| formula | symmetry | functional | formation energy referenced to the F-43m phases of CdTe and CdSe [meV/atom] |
|---|---|---|---|
| ordered CdTe0.25Se0.75 | P-43m, no. 215 | LDA | 10.75 |